Computed values

monoclinic Dy2Ru2Sn (space group C2/c) by r²SCAN (remark: 4f moments left out) => net moment per formula unit 0.00 μB
monoclinic AsSeS (space group C2/m) by vdW-DF-cx => net moment per formula unit 0.00 μB
orthorhombic RbSn3As3 (space group Pnma) by r2SCAN+rVV10 => net moment per formula unit 0.00 μB
orthorhombic Ca2CoO3 (space group Immm) by PBEsol+SOC => net moment per formula unit 1.4 μB
GdIr (space group P63/mmc) by PBEsol+U (remark: another spin order may be lower) => net moment per formula unit 7.05 μB
orthorhombic Cu2SiSe3 (space group Imm2) by HSE06 => net moment per formula unit 0.00 μB
tetragonal SrMoF6 (space group I4/m) by BEEF-vdW (remark: other calculations of this phase find no net moment) => net moment per formula unit 2.0 μB
trigonal K3Mg2MnF9 (space group P-3m1) by r2SCAN+U => net moment per formula unit 5.00 μB
monoclinic GdTaS4 (space group C2/c) by r²SCAN (remark: another spin order may be lower) => net moment per formula unit 7.00 μB
tetragonal Sr4Bi2O (space group I4/mmm) by r2SCAN+rVV10 => net moment per formula unit 0.00 μB
tetragonal Fe2NiPt (space group P4/mmm) by WC => net moment per formula unit 6.36 μB
rhombohedral KSmO2 (space group R-3m) by r²SCAN (remark: other calculations of this phase find no net moment) => net moment per formula unit 5.00 μB
cubic Y2RhAu (space group Fm-3m) by PBE => net moment per formula unit 0.00 μB
tetragonal CoPd2Ni (space group P4/mmm) by LDA => net moment per formula unit 3.27 μB
tetragonal TiNi4P2 (space group P42/mnm) by r²SCAN (remark: the magnetic order is undecided) => net moment per formula unit 0.71 μB
rhombohedral CuCdI3 (space group R-3m) by optB86b-vdW => net moment per formula unit 0.00 μB
rhombohedral Hf2(OH)2C (space group R-3m) by r2SCAN+D4 => net moment per formula unit 0.00 μB
Ba3WN4 (space group Pbca) by HSE06 => net moment per formula unit 0.00 μB
Pb2SbVO6 (space group Amm2) by PBE+U (remark: another spin order may be lower) => net moment per formula unit 1.81 μB
Pt2Pd2Fe5 (space group C2/m) by LDA (remark: another spin order may be lower) => net moment per formula unit 15.11 μB
hexagonal BaRh5 (space group P6/mmm) by r²SCAN => net moment per formula unit 0.00 μB
tetragonal UAsSe (space group P4/nmm) by N12 => net moment per formula unit 2.43 μB
triclinic BaNi2Cl6 (space group P-1) by r2SCAN+U (remark: the magnetic order is undecided) => net moment per formula unit 0.00 μB
tetragonal Co5GaB2 (space group I4/mcm) by r²SCAN (remark: the magnetic order is undecided) => net moment per formula unit 5.14 μB